Simulation summary

With DFT-HSE06, we obtain for MnVF₅ (space group C2/c) a magnitude of the largest Mn magnetic moment within atomic spheres of 4.21 μ_B and a magnitude of the largest V magnetic moment within atomic spheres of 1.54 μ_B. Calculations on Ba₃AlS₄Br (space group Pnma) (for T = 300 K) with r2SCAN+rVV10 yield a median MFP of heat-carrying phonons of 19 nm, a v_median of heat-carrying phonons of 2.1 km s⁻¹ and a κ-weighted median phonon relaxation time of 8.3 ps. Calculations on Zr2Nb2C3 (space group C2/m) with DFT-r2SCAN yield an atomic volume of 14 Å^3/atom. With DFT-PBEsol, we obtain for Sc₄Zr₃TiIn₄ (space group C2/m) an atomic volume of 21 Å^3/atom. With r2SCAN+U, we obtain for Sr₂FeSbO₆ (space group P1̄) a Vzz at the Sr nucleus of -2.44 ×10²¹ V/m², a Sr-site field-gradient asymmetry parameter of 0.46, an abs(CQ) for Sr of 18.0 MHz, a highest Sr NQR frequency of 2.95 MHz, a Vzz at the Fe nucleus of 0.37 ×10²¹ V/m² and a Fe-site field-gradient asymmetry parameter of 0.29. With DFT-r2SCAN, we obtain for In₄N₂PAs (space group P3m1) a lowest zone-centre optic mode frequency (negative when imaginary) of 35.03 cm^-1. With r2SCAN+rVV10, we obtain for lizardite (Mg₃Si₂O₅(OH)₄) (space group P31m) (for T = 300 K) a median vg of heat-carrying phonons along the direction of lowest κ of 3.7 km s⁻¹. With r2SCAN shifted to the HSE06 gap with spin–orbit coupling, we obtain for Fr₃PaF₈ (space group I4/mmm) a photon energy hν at the 1 per micron onset of direct absorption of 6.43 eV, a calculated offset of the absorption onset above the band gap of 0.02 eV, a photon energy hν at the 10 per micron onset of direct absorption of 6.61 eV, an α at 589 nm (direct transitions only) of 0.00 per μm and an ideal solar conversion efficiency of a 0.5 micron thick PV cell without phonon-assisted absorption of 0.0 %. Calculations on BaRu₂O₅ (space group P3m1) with DFT-r2SCAN (remark: the magnetic order is undecided) yield a maximum on-site magnetic moment of 1.28 μ_B, a magnetization of 0.06 T and a magnitude of the spin polarisation P at the Fermi energy of 65 %. With DFT-r2SCAN, we obtain for Co₁₄Al (space group P4₂/mnm) a magnetization of 1.77 T and an electron spin polarisation at εF of -68 %. Calculations on interstitial O in GeSiO4 (space group P3121) (in the growth that favours it most) with r2SCAN with HSE06 band edges yield a formation energy at the VBM for charge state +2 of 2.08 eV, a formation energy at the VBM for charge state +1 of 1.70 eV, a formation energy at the VBM for charge state 0 of 3.16 eV, a formation energy at the VBM for charge state -1 of 6.75 eV and a formation energy at the VBM for charge state -2 of 10.89 eV. With DFT-r2SCAN, we obtain for amorphous P0.6Hf0.4O1.67N0.42 on GaN (remark: a learned potential made the glass) a dielectric film density of 4.317 g cm⁻³ and an optical dielectric constant of the insulator of 2.827.